r²SCAN predicts that Ga4Al2O9 [P-3c1] has an atomic volume of 9.3 A^3/atom.
r²SCAN+rVV10 predicts that amorphous Hf62Al27Zr11 oxide (remark: a learned potential made the glass; this method failed its lab check; its conductivities tend to be low) has a thermal conductivity (Allen-Feldman, 300 K) of 0.874 W m-1 K-1 and a thermal diffusivity coefficient at 300 K of 0.338 mm²/s.
HSE06 predicts that an antimony dopant on a silicon site (Sb_Si) in SiO2 glass (mean across sites) (remark: this method failed its lab check; a learned potential made the glass; HSE06 spreads holes too much in silica) has an effective Hubbard U in charge state 0 of 0.74 eV.
r²SCAN gives Fe2Rh3Zn [P4/mmm] a volume-specific absorption cross-section σ_abs/V of a small sphere in H₂O (400–700 nm) of 9.8 μm²/μm³ and a volume-specific absorption cross-section σ_abs/V of a small sphere in H₂O (700–1350 nm) of 3.6 μm²/μm³.
HSE06 gives LiBaNpN3 [Cmcm] a computed smallest valence-to-conduction band separation at the same k-point of 2.41 eV.
r²SCAN with HSE06 band edges gives the interface between MoNi3 and InGaP2(001) (remark: this method failed its lab check) an n-type SBH of 1.01 eV and a p-type SBH of 0.72 eV.
r²SCAN gives CsTcH2F8 [P-1] a magnitude of the Tc quadrupole coupling constant of 36.9 MHz, a highest Tc NQR frequency of 6.14 MHz, a main component Vzz of the EFG tensor at H of 3.41 ×10²¹ V/m², a quadrupole asymmetry parameter for hydrogen of 0.02, a magnitude of the H quadrupole coupling constant of 0.236 MHz and a highest H NQR frequency of 0.178 MHz.
r²SCAN gives Hf2ON2 [I4/mmm] a computed bandgap energy of 2.35 eV.
r²SCAN+rVV10 shifted to the HSE06 gap predicts that VF5 [P212121] has a n(0) of 1.77, a high-frequency dielectric constant ε∞ of 3.13, a real refractive index (589 nm) of 1.81, an optical birefringence (λ → ∞) of 0.100, a birefringence at 589 nm of 0.112 and a Vd of 24.
r²SCAN gives Zr4InBi2 [I-42d] a DOS at EF of 0.79 per eV per atom.
r²SCAN+rVV10 gives Tl2Se5 [C2/m] an atomic volume of 27.7 A^3/atom.
Experiment gives Ru on ZnO a Schottky barrier for electrons of 0.76 eV (film). r²SCAN+rVV10 with HSE06 band edges predicts that Ru(0001) in contact with ZnO(11−20) has an n-type SBH of 0.262 eV.